DFT results

Compound, Space group, System, Method, Result
Cu2O, Pn-3m, -1.5% uniaxial strain along [110], GGA-PBEsol, "energy relative to the unstrained cell 0.127 meV/atom; uniaxial stress, positive in tension -0.216 GPa"
Pb2CdSnSe2S2, Pm, "biaxially strained by +1.6% in the (100) plane, cell otherwise fixed", SOGGA11, "energy relative to the unstrained cell 4.325 meV/atom; mean in-plane stress, positive in tension 2.038 GPa"
zinc-blende SiGe, F-43m, biaxially strained by +1.2% in the (111) plane, Tersoff (force field), "energy relative to the unstrained cell 3.766 meV/atom; mean in-plane stress, positive in tension 2.322 GPa"
B2NP, R3m, "biaxially strained by +4.5% in the (10-10) plane, cell otherwise fixed", WC, "energy relative to the unstrained cell 58.74 meV/atom; mean in-plane stress, positive in tension 21.30 GPa"
LaLuNb2O8, Cm, biaxially strained by -1% in the (001) plane, r2SCAN+rVV10, "energy relative to the unstrained cell 2.009 meV/atom; mean in-plane stress, positive in tension -2.443 GPa"
Hf5Ge3, P63/mcm, -0.5% biaxial strain in the (0001) plane, PET-OMat-S (machine-learned potential), "energy relative to the unstrained cell 0.950 meV/atom; mean in-plane stress, positive in tension -1.609 GPa"
In2GaP3, P3m1, "biaxially strained by -2.25% in the (0001) plane, cell otherwise fixed", vdW-DF2, "energy relative to the unstrained cell 11.23 meV/atom; mean in-plane stress, positive in tension -3.116 GPa"
scandium triiodide, R-3, biaxially strained by +3% in the (0001) plane, rVV10, "energy relative to the unstrained cell 8.275 meV/atom; mean in-plane stress, positive in tension 1.094 GPa"